Simulation summary

| crystal | space group | method | remark | result |
|---|---|---|---|---|
| CsBa2NiO4 | P4/mbm | r²SCAN+U | the magnetic order is undecided | largest site-resolved magnetic moment 0.93 μ_B; magnetic polarization J 0.00 T; energy advantage of parallel spin alignment over the best alternative arrangement 0.0 meV per magnetic atom |
| Ba3IrO6 | C2/m | r²SCAN | - | largest site-resolved magnetic moment 1.19 μ_B; magnetic polarization J 0.00 T; energy advantage of parallel spin alignment over the best alternative arrangement -28 meV per magnetic atom |
| FeIn2Se3S | P-1 | r²SCAN+rVV10 | - | largest site-resolved magnetic moment 2.87 μ_B; magnetic polarization J 0.00 T; magnitude of the spin polarization at the Fermi level 0.00 %; energy advantage of parallel spin alignment over the best alternative arrangement -372 meV per magnetic atom |
| Li2CuO3 | C2/m | r²SCAN+U+rVV10 | the magnetic order is undecided | largest site-resolved magnetic moment 0.59 μ_B; magnetic polarization J 0.24 T; magnitude of the spin polarization at the Fermi level 100 %; energy advantage of parallel spin alignment over the best alternative arrangement 4 meV per magnetic atom |
| Ag4Ru4O13 | P2/c | r²SCAN | the magnetic order is undecided | largest site-resolved magnetic moment 1.19 μ_B; magnetic polarization J 0.00 T; magnitude of the spin polarization at the Fermi level 0.00 %; energy advantage of parallel spin alignment over the best alternative arrangement -68 meV per magnetic atom |
| OsRe3O8 | Immm | r²SCAN | the magnetic order is undecided | largest site-resolved magnetic moment 0.28 μ_B; magnetic polarization J 0.00 T; magnitude of the spin polarization at the Fermi level 0.00 %; energy advantage of parallel spin alignment over the best alternative arrangement -1 meV per magnetic atom |
| Mn4FeS5 | C2/m | r²SCAN | - | largest site-resolved magnetic moment 4.30 μ_B; magnetic polarization J 0.00 T; magnitude of the spin polarization at the Fermi level 0.00 %; energy advantage of parallel spin alignment over the best alternative arrangement -191 meV per magnetic atom |
| CoPt2Te4 | P-3m1 | r²SCAN+rVV10 | - | largest site-resolved magnetic moment 2.10 μ_B; magnitude of the spin polarization at the Fermi level 17 % |